DFT results

| formula | symmetry | method | remark | result |
|---|---|---|---|---|
| TaZrTi₂O₈ | P422 | PBEsol+DMFT | doubtful: the run may have ended in a false, metastable or unconverged electronic or spin state | electronic heat capacity coefficient γ 24.60 mJ/(mol K²) |
| InSbTe₂ | R3m | r²SCAN+rVV10 | - | vibrational entropy (50 K) 49.2 J/(mol K); vibrational entropy (100 K) 104.8 J/(mol K); vibrational entropy (200 K) 170.0 J/(mol K); vibrational entropy (298 K) 209.2 J/(mol K); vibrational entropy (600 K) 278.4 J/(mol K); vibrational entropy (1000 K) 329.6 J/(mol K) |